rhombohedral In2SbCl [R-3m, #166] was studied in PET-OMat-S (machine-learned potential), where its unit cell volume (hexagonal axes) equals 375.5 Å³ and its number of atoms in the cell equals 12.
orthorhombic ZrNi3Ge2 [Pnma, #62] was studied in DFT-r2SCAN, where its unit-cell volume equals 335.8 Å³ and its number of atoms in the cell equals 24.